First-principles data

Within DFT (PBEsol), Sc2ZrAuCu2Al3 [Amm2, orthorhombic] is found to have a unit cell volume (18 atoms) of 305.4 Å³.
orthorhombic PtSi was studied in DFT (PBE), where its unit cell volume (8 atoms) equals 123.0 Å³ and its volume per atom equals 15.37 Å³.
Rb3Ta3O6(BO3)2 [P-62m, hexagonal] was studied in DFT (r2SCAN), where its unit-cell volume equals 267.6 Å³ and its number of atoms in the cell equals 20.
Pb2HfZrO6 [R-3, rhombohedral] was studied in hybrid DFT (HSE06), where its unit cell volume (hexagonal axes) equals 417.5 Å³ and its number of formula units Z equals 3.